DFT results

We ran r2SCAN+rVV10 on NaTlAc2Te4 (P2/m, No. 10) and found that its average on-site force constant of Na is 13 N/m, its average on-site force constant of Tl is 30 N/m, its average on-site force constant of Ac is 94 N/m and its average on-site force constant of Te is 61 N/m.
When NaCl-type calcium telluride is calculated with r2SCAN+rVV10, the average on-site force constant of Ca is 64 N/m and the average on-site force constant of Te is 74 N/m.
When IO2F (iodyl fluoride) (P2_12_12_1, No. 19) is calculated with r2SCAN+rVV10, the average on-site force constant of I is 559 N/m, the average on-site force constant of O is 213 N/m and the average on-site force constant of F is 123 N/m.
When Cd3Tl2Sb3 (C2/m, No. 12) is calculated with r2SCAN+rVV10, the average on-site force constant of Cd is 61 N/m, the average on-site force constant of Tl is 22 N/m and the average on-site force constant of Sb is 90 N/m.
When LiUNbO6 (P2_1/c, No. 14) is calculated with r2SCAN, the average on-site force constant of Li is 48 N/m, the average on-site force constant of U is 678 N/m, the average on-site force constant of Nb is 535 N/m and the average on-site force constant of O is 212 N/m.
We ran r2SCAN on TaPt3 (Pmmn, No. 59) and found that its average on-site force constant of Ta is 177 N/m and its average on-site force constant of Pt is 183 N/m.
We ran r2SCAN on SrZr4N6 (Cmcm, No. 63) and found that its average on-site force constant of Sr is 142 N/m, its average on-site force constant of Zr is 290 N/m and its average on-site force constant of N is 201 N/m.
When PbNiF6 (R-3, No. 148) is calculated with r2SCAN+U, the average on-site force constant of Pb is 450 N/m, the average on-site force constant of Ni is 228 N/m and the average on-site force constant of F is 119 N/m.
When Cu2HgSnS4 (Pmn2_1, No. 31) is calculated with r2SCAN, the average on-site force constant of Cu is 58 N/m, the average on-site force constant of Hg is 65 N/m, the average on-site force constant of Sn is 200 N/m and the average on-site force constant of S is 131 N/m.
When Ca6Se5 (C2/m, No. 12) is calculated with r2SCAN+rVV10, the average on-site force constant of Ca is 74 N/m and the average on-site force constant of Se is 86 N/m.
When orthorhombic gadolinium orthoferrite is calculated with r2SCAN+U, the average on-site force constant of Gd is 206 N/m, the average on-site force constant of Fe is 248 N/m and the average on-site force constant of O is 171 N/m.
We ran r2SCAN on Ba2BiSbO6 (R-3, No. 148) and found that its average on-site force constant of Ba is 88 N/m, its average on-site force constant of Bi is 192 N/m, its average on-site force constant of Sb is 532 N/m and its average on-site force constant of O is 139 N/m.